Formula & Space group & Functional & Result \\
\hline
BiSbO4 & P-1 & Boltzmann equation in r2SCAN & proportion of κ$_L$ due to wave-like phonon tunnelling at 300 K (Boltzmann equation, r2SCAN) 17.58 %; highest-to-lowest directional ratio of lattice thermal conductivity κ$_l$ at 300 K obtained by solving the BTE with r2SCAN force constants 1.34; minimum over directions of the r2SCAN lattice thermal conductivity (LTC) at 300 K 2.27 W m⁻¹ K⁻¹; average phonon linewidth-to-frequency ratio at 300 K from the Boltzmann transport equation with r2SCAN 2.73 %; average κ$_L$ at 300 K (BTE, r2SCAN) 2.70 W m⁻¹ K⁻¹ \\
MgGeP2 & I-42d & Boltzmann equation in r2SCAN+rVV10 & proportion of κ$_L$ due to wave-like phonon tunnelling at 300 K (Boltzmann equation, r2SCAN) 0.95 %; highest-to-lowest directional ratio of lattice thermal conductivity κ$_l$ at 300 K obtained by solving the BTE with r2SCAN force constants 1.15; lattice thermal conductivity along the least conductive direction at 300 K (BTE, r2SCAN) 21.69 W m⁻¹ K⁻¹; average phonon linewidth-to-frequency ratio at 300 K from the Boltzmann transport equation with r2SCAN 0.70 %; average κ$_L$ at 300 K (BTE, r2SCAN) 22.74 W m⁻¹ K⁻¹ \\
ordered ZnSe$_{0.25}$S$_{0.75}$ & P$\bar{4}$3m & Boltzmann equation in r2SCAN & proportion of κ$_L$ due to wave-like phonon tunnelling at 300 K (Boltzmann equation, r2SCAN) 1.05 %; highest-to-lowest directional ratio of lattice thermal conductivity κ$_l$ at 300 K obtained by solving the BTE with r2SCAN force constants 1.00; lattice thermal conductivity along the least conductive direction at 300 K (BTE, r2SCAN) 21.11 W m⁻¹ K⁻¹; average phonon linewidth-to-frequency ratio at 300 K from the Boltzmann transport equation with r2SCAN 1.53 %; average lattice thermal conductivity at 300 K (r2SCAN) 21.1 W m⁻¹ K⁻¹ \\
LiZnInF6 & P321 & Boltzmann equation in r2SCAN & proportion of κ$_L$ due to wave-like phonon tunnelling at 300 K (Boltzmann equation, r2SCAN) 34.00 %; highest-to-lowest directional ratio of lattice thermal conductivity κ$_l$ at 300 K obtained by solving the BTE with r2SCAN force constants 1.14; lattice thermal conductivity along the least conductive direction at 300 K (BTE, r2SCAN) 1.70 W m⁻¹ K⁻¹; average phonon linewidth-to-frequency ratio at 300 K from the Boltzmann transport equation with r2SCAN 5.40 %; average κ$_L$ at 300 K (BTE, r2SCAN) 1.78 W m⁻¹ K⁻¹ \\
MgBe$_3$Te$_4$ & P$\bar{4}$3m & Boltzmann equation in r2SCAN & proportion of κ$_L$ due to wave-like phonon tunnelling at 300 K (Boltzmann equation, r2SCAN) 0.88 %; highest-to-lowest directional ratio of lattice thermal conductivity κ$_l$ at 300 K obtained by solving the BTE with r2SCAN force constants 1.00; lattice thermal conductivity along the least conductive direction at 300 K (BTE, r2SCAN) 19.55 W m⁻¹ K⁻¹; average phonon linewidth-to-frequency ratio at 300 K from the Boltzmann transport equation with r2SCAN 0.80 %; average lattice thermal conductivity at 300 K (r2SCAN) 19.6 W m⁻¹ K⁻¹ \\